compound & symmetry & case & theory & phonon cutoff energy [meV] \\
\hline
HfAg & No. 129 & - & PBEsol with spin–orbit coupling & 21 \\
Hf$_2$ZrN & No. 65 & - & PBEsol with spin–orbit coupling & 78 \\
ordered In$_{0.875}$Al$_{0.125}$P & No. 216 & mobile electrons & PBEsol on HSE06 bands & 50 \\
B27 titanium monosilicide & - & - & r2SCAN & 58 \\
Nb$_6$RuIn & No. 200 & - & r2SCAN & 34 \\
zircon-type scandium vanadate & No. 141 & mobile electrons & PBEsol on HSE06 bands & 122 \\
Y$_2$BiSb & No. 166 & - & PBEsol with spin–orbit coupling & 22 \\
Y$_2$CuAuAl$_6$ & No. 99 & - & r2SCAN & 48 \\
ordered Zr$_{0.25}$Ti$_{0.75}$N & No. 221 & - & r2SCAN & 90 \\
Y$_2$ZrN$_3$ & No. 164 & - & r2SCAN & 70 \\
beta-tin & No. 141 & - & PBEsol with spin–orbit coupling & 17 \\